First-principles data

When tetragonal SmCo2Ge2 (101) [#139] (slab thickness = 7.3 Å) is calculated with PBEsol+DMFT, the electronic specific-heat coefficient γ is 15.190 mJ/(mol K²). We ran PBEsol+DMFT on CoCu [Pm-3m] and found that its electronic specific-heat coefficient γ is 45.78 mJ/(mol K²). When TaRuAl [Cmcm] is calculated with PBEsol+DMFT, the electronic specific-heat coefficient γ is 2.787 mJ/(mol K²). When WRu$_2$Ir [P4/mmm, #123] is calculated with PBEsol+DMFT, the electronic specific-heat coefficient γ is 7.380 mJ/(mol K²). We ran PBEsol+DMFT on Ta3Mo [Cmcm] and found that its electronic specific-heat coefficient γ is 9.128 mJ/(mol K²). When TaRu2 [I4/mmm] is calculated with PBEsol+DMFT, the electronic specific-heat coefficient γ is 7.620 mJ/(mol K²). We ran PBEsol+DMFT on Hf2FeSi [Cmcm] and found that its electronic specific-heat coefficient γ is 7.592 mJ/(mol K²). When Fe$_3$SnAl$_2$ [P4/mmm, #123] (at the lattice parameters of Fe$_3$GaAl$_2$) is calculated with PBEsol+DMFT, the electronic specific-heat coefficient γ is 28.200 mJ/(mol K²).